CoMo2S4 [C2/c, no. 15] / r2SCAN shifted to the HSE06 gap / calculated absorption onset energy minus bandgap 0.00 eV / direct optical absorption onset E_onset at 10 μm⁻¹ 1.06 eV / direct absorption coefficient at 589 nm 26 per μm / photovoltaic efficiency limit of a 0.5 μm film from direct optical transitions 31.6 %
AuSiAs [R3m], +3% uniaxial strain along [11-20], other dimensions held / r2SCAN / static relative permittivity 11.5